{"formula": "ScV2Pd9", "sg": "P4/mmm", "xc": "r2SCAN", "convex hull distance ΔE_hull [meV/atom]": 2, "cohesive energy [eV atom⁻¹]": 4.66, "DOS at the Fermi level [per eV per atom]": 0.52, "band value of the electronic specific heat coefficient [mJ/(mol K²)]": 14.8, "ρ [g/cm3]": 10.23}
{"formula": "strontium pyrovanadate (Sr2V2O7)", "sg": "C2/m", "xc": "r2SCAN", "constant-volume heat capacity at 50 K [J/(mol K)]": 50, "constant-volume heat capacity at 100 K [J/(mol K)]": 108, "constant-volume heat capacity at 200 K [J/(mol K)]": 174, "constant-volume heat capacity at 298 K [J/(mol K)]": 208, "constant-volume heat capacity at 600 K [J/(mol K)]": 251, "constant-volume heat capacity at 1000 K [J/(mol K)]": 265}
{"formula": "CaIn5", "sg": "Immm", "xc": "r2SCAN", "cohesive energy [eV atom⁻¹]": 2.62, "DOS at the Fermi level [per eV per atom]": 0.42, "band value of the electronic specific heat coefficient [mJ/(mol K²)]": 6.00, "ρ [g/cm3]": 6.51}
{"formula": "AgBr6Cl2Pb3", "sg": "C2/m", "xc": "r2SCAN+rVV10", "convex hull distance ΔE_hull [meV/atom]": 88, "cohesive energy [eV atom⁻¹]": 2.89, "DOS at the Fermi level [per eV per atom]": 0.35, "band value of the electronic specific heat coefficient [mJ/(mol K²)]": 10.0, "ρ [g/cm3]": 5.42, "formation enthalpy with spin-orbit coupling [eV atom⁻¹]": -0.821}